Simulation summary

At the r2SCANh level, chalcopyrite AgFeSe2 shows a r2SCANh band gap of 1.49 eV and a difference between the direct and fundamental band gaps (r2SCANh) of 0.19 eV. In the lab, it shows a band gap of 0.23 eV (chalcopyrite).